Simulation summary

Q: What does r2SCAN give for Li4MgZr3N6 [Cm]?
A: The unit cell volume is 306.3 Å³, the number of atoms in the cell is 28 and the volume per atom is 10.94 Å³.

Task: estimate the r2SCAN result for Hf2MnRh [P4/mmm].
Answer: unit cell volume 64.74 Å³ and number of formula units Z 1

Task: estimate the rVV10 result for iridium trisilicide [P6_3mc].
Answer: unit cell volume 131.3 Å³ and number of atoms in the cell 8

Q: What does r2SCAN give for RuTa4S8 [P63/mmc]?
A: The unit cell volume (Z = 2) is 457.9 Å³ and the volume per atom is 17.61 Å³.

Q: What does HSE06 give for Ti3WCN3 [P4/mmm]?
A: The unit cell volume is 76.53 Å³ and the number of formula units Z is 1.

Q: What does PBEsol give for CuRhCo12Pd2 [Imm2]?
A: The unit cell volume is 360.9 Å³ and the number of atoms in the cell is 32.

Task: estimate the r2SCAN result for ordered Cd0.25Hg0.25Zn0.5Se [Pm].
Answer: unit cell volume 205.4 Å³ and number of atoms in the cell 8

Q: What does r2SCAN give for ordered LiIn0.5Al0.5SeS [C2]?
A: The unit cell volume is 362.6 Å³, the number of atoms in the cell is 16 and the volume per atom is 22.66 Å³.

Task: estimate the vdW-DF3-opt2 result for PbZn3SSe3 [Pmm2].
Answer: unit cell volume 202.2 Å³ and number of formula units Z 1

Q: What does PBEsol give for AsNO [Cc]?
A: The unit cell volume is 181.9 Å³, the number of atoms in the cell is 12 and the volume per atom is 15.15 Å³.

Task: estimate the PBEsol result for ordered Cs0.5Li0.5Cl [P4/nmm].
Answer: unit cell volume 219.4 Å³ and number of atoms in the cell 8

Task: estimate the r2SCAN result for RaSi7P10 [P1].
Answer: unit cell volume (Z = 1) 376.7 Å³

Q: What does PBEsol give for La2AlSi [Amm2]?
A: The unit cell volume is 210.7 Å³, the number of atoms in the cell is 8 and the volume per atom is 26.33 Å³.

Task: estimate the BLYP result for scacchite (manganese dichloride) [R-3m] (remark: it relaxed far from the starting structure).
Answer: unit cell volume (hexagonal axes, Z = 3) 388.3 Å³

Task: estimate the r²SCAN+rVV10 result for CsTlF2 [P2_1/m].
Answer: unit cell volume 188.2 Å³ and number of formula units Z 2

Task: estimate the r2SCAN result for Zn2SbTe [P-6m2].
Answer: unit cell volume 92.33 Å³ and number of atoms in the cell 4

Q: What does LDA give for Mo3Al5 [P4/mmm]?
A: The unit cell volume (Z = 1) is 116.0 Å³.

Q: What does rVV10 give for orthorhombic diarsenic pentoxide?
A: The unit cell volume is 359.2 Å³ and the number of atoms in the cell is 28.

Q: What does rev-vdW-DF2 give for Pb2HgO2Br2 [C2/m]?
A: The unit cell volume is 328.7 Å³ and the number of atoms in the cell is 14.

Task: estimate the LDA result for AlGaN2 [Cm].
Answer: unit cell volume 256.4 Å³ and number of formula units Z 6

Task: estimate the r2SCAN result for Eu2Ti2O5 [P4/mmm].
Answer: unit cell volume (Z = 1) 114.6 Å³

Task: estimate the PET-MAD-S 1.6+D3(BJ) (machine-learned potential) result for TaNbO5 [Pmm2].
Answer: unit cell volume 193.3 Å³, number of formula units Z 2 and volume per atom 13.81 Å³

Q: What does r²SCAN+U give for Mn6(P3O10)(P2O7)2 [P21/m]?
A: The unit cell volume (Z = 2) is 888.0 Å³.

Task: estimate the r2SCAN result for CuGa4 [Cmcm].
Answer: unit cell volume (20 atoms) 339.2 Å³

Task: estimate the r²SCAN+rVV10 result for SrPb2I6 [P321].
Answer: unit cell volume (9 atoms) 344.3 Å³

Q: What does MS0 give for ZrPdSi [P6_3mc]?
A: The unit cell volume is 101.4 Å³ and the number of atoms in the cell is 6.

Task: estimate the r²SCAN+U+rVV10 result for Rb2KVCl6 [C2/m].
Answer: unit cell volume 577.2 Å³ and number of formula units Z 2

Q: What does PBEsol give for ordered Hf0.5Zr0.5O2 [P-4m2]?
A: The unit cell volume is 65.66 Å³ and the number of atoms in the cell is 6.

Q: What does PW91 give for LaNbCoAu [Amm2]?
A: The unit cell volume (8 atoms) is 169.8 Å³.

Q: What does rev-vdW-DF2 give for Cu2VSeS3 [Cm]?
A: The unit cell volume (Z = 2) is 292.9 Å³ and the volume per atom is 20.92 Å³.

Q: What does BLYP give for Na2HgSiSe4 [I-42m]?
A: The unit cell volume (Z = 2) is 429.9 Å³ and the volume per atom is 26.87 Å³.

Task: estimate the HSE06 result for Y2ScGaN4 [Cmmm].
Answer: unit cell volume 204.3 Å³ and number of formula units Z 2